formula; space group; theory; remark; result; experiment
ordered Ge0.5Si0.5S2; I-4, #82; r2SCAN; -; "ΔE_hull 9 meV/atom; atomization energy per atom 3.97 eV per atom; ρ_calc 2.72 g/cm³"; -
AlThSbO6; P312; r2SCAN; -; "ΔE_hull 22 meV/atom; atomization energy per atom 6.15 eV per atom; ρ_calc 7.00 g/cm³; ΔHf (incl. SOC) -2.915 eV per atom"; -
CuZnP4O12; C2/c, #15; r2SCAN; -; "ΔE_hull 8 meV/atom; atomization energy per atom 5.03 eV per atom; ρ_calc 3.50 g/cm³"; -
SrBe2AsP; I4mm, #107; r2SCAN; -; "ΔE_hull 4 meV/atom; atomization energy per atom 3.91 eV per atom; ρ_calc 3.98 g/cm³"; -
FrCuCl3; C2/c, #15; r2SCAN+rVV10; -; "ΔE_hull 0.0 meV/atom; ρ_calc 4.79 g/cm³; ΔHf (incl. SOC) -1.450 eV per atom"; -
RbAgMoCl6; P312, #149; r2SCAN+U+rVV10; -; "ΔE_hull 78 meV/atom; ρ_calc 3.07 g/cm³"; -
Ag3Bi3ZrSe8; R-3m, #166; r2SCAN+rVV10; -; "ΔE_hull 25 meV/atom; atomization energy per atom 3.54 eV per atom; ρ_calc 7.26 g/cm³; ΔHf (incl. SOC) -0.503 eV per atom"; -
Be4TeO7; F-43m, #216; r2SCAN; -; "ΔE_hull 0.0 meV/atom; atomization energy per atom 5.47 eV per atom; ρ_calc 4.20 g/cm³; ΔHf (incl. SOC) -2.352 eV per atom"; density = 4.2 g/cm³ (cubic, powder, measured density)
BaCu(TeO3)2; C2/c, #15; r2SCAN+U; -; "ΔE_hull 24 meV/atom; ρ_calc 5.13 g/cm³; ΔHf (incl. SOC) -1.600 eV per atom"; -
K-type Eu2Si2O7; -; r2SCAN; -; "ΔE_hull 17 meV/atom; atomization energy per atom 6.21 eV per atom; ρ_calc 5.90 g/cm³"; Eu2Si2O7 (type B (triclinic), P-1): density = 5.62 g/cm³ (powder, X-ray density)
NaTlPuBr6; P-31c; r2SCAN+rVV10; -; "ΔE_hull 28 meV/atom; atomization energy per atom 3.27 eV per atom; ρ_calc 4.95 g/cm³; ΔHf (incl. SOC) -1.479 eV per atom"; -
KGaH4; Pnma, #62; r2SCAN; -; "ΔE_hull 0.0 meV/atom; atomization energy per atom 2.43 eV per atom; ρ_calc 2.11 g/cm³"; -
Cs2HgPb; Cmcm; r2SCAN; -; "ΔE_hull 0.0 meV/atom; atomization energy per atom 1.49 eV per atom; ρ_calc 5.82 g/cm³; ΔHf (incl. SOC) -0.365 eV per atom"; -
W2MoTe4Se2; P-6m2; r2SCAN+rVV10; -; "ΔE_hull 76 meV/atom; atomization energy per atom 4.52 eV per atom; ρ_calc 8.46 g/cm³; ΔHf (incl. SOC) -0.248 eV per atom"; -
RbBa2ReO6; P21/c, #14; r2SCAN; -; "ΔE_hull 7 meV/atom; atomization energy per atom 5.37 eV per atom; ρ_calc 6.21 g/cm³; ΔHf (incl. SOC) -2.427 eV per atom"; -
C8H7NO3S; P21/m, #11; r2SCAN+rVV10; -; "ΔE_hull 262 meV/atom; atomization energy per atom 4.99 eV per atom; ρ_calc 1.62 g/cm³"; -
LiTlCeBr6; P-31c, #163; r2SCAN+rVV10; -; "ΔE_hull 34 meV/atom; atomization energy per atom 3.48 eV per atom; ρ_calc 4.56 g/cm³; ΔHf (incl. SOC) -1.547 eV per atom"; -
teepleite (Na2[B(OH)4]Cl); -; r2SCAN; -; "ΔE_hull 0.0 meV/atom; atomization energy per atom 4.23 eV per atom; ρ_calc 2.13 g/cm³"; density = 2.08 g/cm³ (teepleite)
C15H12FN3O2; P-1, #2; r2SCAN+rVV10; -; "ΔE_hull 256 meV/atom; atomization energy per atom 5.17 eV per atom; ρ_calc 1.48 g/cm³"; -
Cs3NdCl6; Pbcm, #57; r2SCAN+rVV10; 4f levels left out; "ΔE_hull 7 meV/atom; ρ_calc 3.54 g/cm³"; -
C13H13NO; P-1, #2; r2SCAN+rVV10; -; "ΔE_hull 158 meV/atom; atomization energy per atom 5.04 eV per atom; ρ_calc 1.36 g/cm³"; -
Li4OCl2; I4/mmm, #139; r2SCAN; -; "ΔE_hull 14 meV/atom; atomization energy per atom 3.70 eV per atom; ρ_calc 2.06 g/cm³"; -
C11H14Cl2N2Sn; P-1, #2; r2SCAN+rVV10; -; "ΔE_hull 163 meV/atom; atomization energy per atom 4.62 eV per atom; ρ_calc 1.86 g/cm³; ΔHf (incl. SOC) -0.183 eV per atom"; -
Nd6RuBr10; P-1, #2; r2SCAN+rVV10; 4f levels left out; "ΔE_hull 0.0 meV/atom; ρ_calc 5.16 g/cm³; total moment (4f moments not included) 0.00 μB per formula unit"; -